Simulation summary

According to r2SCAN+rVV10 with HSE06 band edges, Ba(K) in KNdS₂ (R3̄m, rhombohedral) (at the allowed chemical potentials that minimize its formation energy) has an energy of formation for net charge +1 with the electron chemical potential at the VBM of -2.60 eV and an energy of formation for net charge 0 with the electron chemical potential at the VBM of 0.47 eV. At the r2SCAN with HSE06 band edges level, Co on Sc's site in Sc4C3 (I-43d) (in the growth that favours it most) (remark: further charges may be stable) shows an energy of formation for net charge +1 with the electron chemical potential at the VBM of 2.34 eV, an energy of formation for net charge 0 with the electron chemical potential at the VBM of 2.19 eV, an energy of formation for net charge -1 with the electron chemical potential at the VBM of 2.28 eV and an energy of formation for net charge -2 with the electron chemical potential at the VBM of 2.64 eV. At the r2SCAN with HSE06 band edges level, Nd on Au's site in Au2O3 (Fdd2) (in equilibrium with the phases into which the crystal would decompose) shows an energy of formation for net charge +2 with the electron chemical potential at the VBM of 1.29 eV, an energy of formation for net charge +1 with the electron chemical potential at the VBM of 1.17 eV and an energy of formation for net charge 0 with the electron chemical potential at the VBM of 1.44 eV. At the r2SCAN+rVV10 with HSE06 band edges level, Ni(Ga) in CdGaSbS (R3m, rhombohedral) (at the allowed chemical potentials that minimize its formation energy) shows an energy of formation for net charge 0 with the electron chemical potential at the VBM of 1.84 eV, an energy of formation for net charge -1 with the electron chemical potential at the VBM of 2.04 eV and an energy of formation for net charge -2 with the electron chemical potential at the VBM of 3.14 eV.